DFT results

Compound	Symmetry	Theory	Result
Pt₂Cu₅	#15	r2SCAN	bare Drude plasma energy 5.17 eV; minimum Drude plasma frequency over polarization directions 4.46 eV; plasmonic quality factor −ε1/ε2 at 633 nm 0.59; solar absorptance αs (opaque) 32 %; visible transmittance T_vis at a film thickness of 10 nm 25 %; width of the hyperbolic region 0.00 eV
Au4Ga3Sn	Pmm2	r2SCAN	bare Drude plasma energy 6.59 eV; minimum Drude plasma frequency over polarization directions 5.24 eV; energy of the lowest-lying plasmon 12.32 eV; plasmonic quality factor −ε1/ε2 at 633 nm 1.0; solar absorptance αs (opaque) 21 %; visible transmittance T_vis at a film thickness of 10 nm 16 %
Ge₅Te₆	#12	r2SCAN+rVV10	bare Drude plasma energy 3.65 eV; minimum Drude plasma frequency over polarization directions 3.51 eV; energy of the lowest-lying plasmon 16.70 eV; plasmonic quality factor −ε1/ε2 at 633 nm 0.15; solar absorptance αs (opaque) 35 %; visible transmittance T_vis at a film thickness of 10 nm 12 %
Fe₄Ge	#87	r2SCAN	bare Drude plasma energy 5.42 eV; minimum Drude plasma frequency over polarization directions 5.36 eV; energy of the lowest-lying plasmon 17.63 eV; plasmonic quality factor −ε1/ε2 at 633 nm 0.09; solar absorptance αs (opaque) 39 %; visible transmittance T_vis at a film thickness of 10 nm 25 %